Simulation summary

MgPd5Al4 (space group P4/mmm); PBEsol; density of states within about 0.2 eV of the Fermi level: 0.340 states/eV per atom; shear modulus (Hill average): 47.25 GPa; Young's modulus (Hill average): 127.9 GPa; elastic constant C11: 180.2 GPa; elastic constant C12: 128.1 GPa; elastic constant C13: 131.9 GPa
tetragonal B4U (space group P4/mbm, no. 127); revTPSS; energy of formation: -0.53 eV per atom [measured: formation enthalpy = -0.5093 eV/atom (298 K)]
hexagonal AuGeLa3Se7 (space group P63, no. 173); r2SCAN+rVV10; quadrupole coupling size (Ge): 8.75 MHz; highest NQR line (Ge): 1.46 MHz
V2ZnN (space group P63/mmc), (10-10) surface, 5.0 Å film; HSE06; computed band gap: 0.00 eV
MoNi (space group P4/nmm), on the lattice of TaNi; PET-OMat-S (machine-learned potential); lowest optical phonon at the zone centre (negative if imaginary): -89.55 cm⁻¹
AuPSe (space group Pca21); r2SCAN+rVV10; computed least direct gap: 0.78 eV; computed band gap with spin-orbit coupling: 0.38 eV
hexagonal Fe3Hf2Ru (space group P63/mmc, no. 194); r²SCAN; permittivity at 633 nm (ε1): 0.14; permittivity at 633 nm (ε2): 31
monoclinic Ac2BiRb3S6 (space group C2/m, no. 12), Zr-for-Ac substitution; r2SCAN+rVV10 with HSE06 band edges (remark: further charges may be stable); transition level above valence band (+1/0): 2.95 eV; transition level below conduction band (+1/0): 0.81 eV; transition level above valence band (0/-2): 2.99 eV; transition level below conduction band (0/-2): 0.77 eV; transition level above valence band (-2/-3): 3.20 eV; transition level below conduction band (-2/-3): 0.56 eV
Li3Pb (space group Fm-3m), at 3 GPa; r²SCAN; lowest optical phonon at the zone centre (negative if imaginary): 223.0 cm⁻¹
tetragonal Au8MnZn5 (space group I-4, no. 82); r²SCAN; energy of formation: -0.14 eV per atom
monoclinic Nb2O10TaV (space group Cm, no. 8), at p = 8 GPa; B3LYP; computed smallest direct gap: 3.220 eV
orthorhombic InS (space group Pnnm, no. 58), absolute temperature 300 K; r²SCAN; frequency below which heat is carried (50%): 31 cm-1; frequency below which heat is carried (90%): 84 cm-1